Within r2SCAN, CaCu$_4$ZnGa$_2$ (R$\bar{3}$m) is found to have an average volume of calcium atoms by Bader partitioning of 14.4 Å^3, an average volume of copper atoms by Bader partitioning of 16.0 Å^3, an average volume of zinc atoms by Bader partitioning of 12.2 Å^3 and an average volume of gallium atoms by Bader partitioning of 17.8 Å^3.

Within r2SCAN, Sc11Ir4Sn9 (Cmmm) is found to have an average volume of scandium atoms by Bader partitioning of 12.0 Å^3, an average volume of iridium atoms by Bader partitioning of 26.2 Å^3 and an average volume of tin atoms by Bader partitioning of 29.1 Å^3.